Computed values

formula & space group & functional & result \\
\hline
Nb$_3$W(PO$_4$)$_6$ & R3, no. 146 & r2SCAN+U & effective mass of holes in the c direction 22 m₀ \\
Mg$_3$(TeO$_3$)$_2$Br$_2$ & C2/m, no. 12 & r2SCAN+rVV10 & hole effective mass along [101] 2.4 m₀; hole effective mass along the b axis 4.9 m₀; effective mass of holes in a direction inclined at 11° to [10−1] 6.0 m₀ \\
NaScV$_2$O$_7$ & C2, no. 5 & r2SCAN & hole effective mass along the b axis 7.7 m₀; hole effective mass at 2° from the a* axis 8.2 m₀; hole effective mass at 2° from the c axis 14 m₀ \\
CsNaCoBr$_4$ & P2$_1$/m, no. 11 & r2SCAN+U+rVV10 & hole effective mass along the b axis 3.2 m₀; effective mass of holes at 3° to the a-axis 7.4 m₀; hole mass 3° off the ab-plane normal 42 m₀ \\
Li$_2$YInBr$_6$ & R3, no. 146 & r2SCAN+rVV10 & ab-plane hole mass 3.9 m₀; effective mass of holes in the c direction 2.6 m₀ \\
NaCuHfSe3 & Pnma & r2SCAN & hole effective mass along the b axis 0.34 m₀; effective mass of holes in the c direction 1.9 m₀ \\
BaTeF$_6$ & C2/m, no. 12 & r2SCAN & hole effective mass along the b axis 1.3 m₀; effective mass of holes in the c direction 1.4 m₀; hole effective mass along a* 1.4 m₀ \\
BaNdCuO$_2$(BO$_3$) & P4bm, no. 100 & r2SCAN & ab-plane hole mass 0.40 m₀ \\
AgIn(SO$_4$)$_2$ & R-3, no. 148 & r2SCAN & ab-plane hole mass 6.1 m₀; effective mass of holes in the c direction 31 m₀ \\
AgPO$_4$ & C2/c, no. 15 & r2SCAN & effective mass of holes in a direction inclined at 4° to [10−1] 1.9 m₀; effective mass of holes in a direction inclined at 6° to [101] 10 m₀; hole effective mass along the b axis 12 m₀ \\
Ca$_2$SiO$_4$ & P2$_1$/m, no. 11 & r2SCAN & hole effective mass along the b axis 1.5 m₀; hole effective mass along [101] 2.8 m₀ \\
CuScTe2 & P3m1 & r2SCAN+rVV10 & ab-plane hole mass 0.70 m₀; effective mass of holes in the c direction 0.19 m₀ \\
V6O7F5 & P1 & r2SCAN+U & effective mass of holes in a direction inclined at 24° to [01−1] 3.5 m₀; effective mass of holes in a direction inclined at 15° to [110] 5.9 m₀; effective mass of holes in a direction inclined at 14° to [1−1−1] 8.7 m₀ \\
C$_{14}$H$_{11}$NO$_3$ & P2$_1$, no. 4 & r2SCAN+rVV10 & hole mass 18° off the ab-plane normal 7.2 m₀; effective mass of holes at 18° to the a-axis 14 m₀; hole effective mass along the b axis 14 m₀ \\
Ca$_2$ZnPN & P2$_1$/m, no. 11 & r2SCAN & hole effective mass along the b axis 0.14 m₀; hole effective mass at 2° from the c axis 1.1 m₀; hole effective mass at 2° from the a* axis 2.0 m₀ \\
NH$_4$MnPO$_4$·H$_2$O & Pnma, no. 62 & r2SCAN+U+rVV10 & hole effective mass along the b axis 3.1 m₀; effective mass of holes in the c direction 34 m₀ \\
K$_2$NaMnBr$_5$ & Cmc2$_1$, no. 36 & r2SCAN+U+rVV10 & hole effective mass along the b axis 11 m₀; effective mass of holes in the c direction 14 m₀; m$_h$* (∥ a) 21 m₀ \\
C$_4$H$_6$O$_3$S$_2$ & P2$_1$/c, no. 14 & r2SCAN+rVV10 & effective mass of holes at 7° to the a-axis 3.7 m₀; hole effective mass along the b axis 5.7 m₀; hole mass 7° off the ab-plane normal 22 m₀ \\
CsAgTeS$_3$ & P2$_1$/c, no. 14 & r2SCAN+rVV10 & effective mass of holes in the c direction 0.82 m₀; hole effective mass along the b axis 1.9 m₀; hole effective mass along a* 10 m₀ \\
C$_6$H$_2$O$_2$Br$_4$ & P2$_1$/c, no. 14 & r2SCAN+rVV10 & hole effective mass along the b axis 2.2 m₀; effective mass of holes at 2° to the a-axis 8.9 m₀; hole mass 2° off the ab-plane normal 33 m₀ \\
C$_{10}$H$_8$B$_2$N$_4$F$_4$ & C2/m, no. 12 & r2SCAN+rVV10 & hole effective mass at 5° from the a* axis 0.77 m₀; hole effective mass along the b axis 3.0 m₀; hole effective mass at 5° from the c axis 4.4 m₀ \\
BiPaSi$_2$O$_8$ & I-4m2, no. 119 & r2SCAN & ab-plane hole mass 0.53 m₀; effective mass of holes in the c direction 5.1 m₀ \\
Sb$_3$AsS$_6$ & Pmc2$_1$, no. 26 & r2SCAN+rVV10 & m$_h$* (∥ a) 1.3 m₀; effective mass of holes in the c direction 1.8 m₀; hole effective mass along the b axis 2.0 m₀ \\
Cs$_2$KAg$_3$As$_2$ & R-3m, no. 166 & r2SCAN+rVV10 & ab-plane hole mass 1.7 m₀; effective mass of holes in the c direction 1.1 m₀ \\
CsScGeSe3 & P21/m & r2SCAN+rVV10 & hole effective mass along the b axis 0.61 m₀; effective mass of holes in a direction inclined at 2° to [101] 0.85 m₀; effective mass of holes in a direction inclined at 11° to [10−1] 15 m₀ \\
Li$_3$Co$_3$CrO$_8$ & C2/m, no. 12 & r2SCAN+U & m$_h$* (∥ a) 3.3 m₀; hole effective mass along the b axis 4.8 m₀; m$_h$* (⊥ ab plane) 8.6 m₀ \\
LaAuOSe & Cmme, no. 67 & r2SCAN & m$_h$* (∥ a) 0.22 m₀; hole effective mass along the b axis 0.37 m₀; effective mass of holes in the c direction 1.7 m₀ \\
CaHf(SO$_4$)$_3$ & R3c, no. 161 & r2SCAN & ab-plane hole mass 25 m₀; effective mass of holes in the c direction 7.2 m₀ \\
ErCuS2 & Pnma & r2SCAN & hole effective mass along the b axis 0.72 m₀; effective mass of holes in the c direction 1.4 m₀; m$_h$* (∥ a) 2.1 m₀ \\
PdSi$_3$P$_4$ & I-42m, no. 121 & r2SCAN & ab-plane hole mass 0.42 m₀; effective mass of holes in the c direction 0.99 m₀ \\
C24H18N6 & P-1 & r2SCAN+rVV10 & effective mass of holes at 3° to the a-axis 0.85 m₀; effective mass of holes in a direction inclined at 10° to [01−1] 5.0 m₀; effective mass of holes in a direction inclined at 5° to [1−1−1] 26 m₀ \\
La3FeO6 & Cmc21 & r2SCAN+U & effective mass of holes in the c direction 4.4 m₀; hole effective mass along the b axis 5.5 m₀; m$_h$* (∥ a) 30 m₀ \\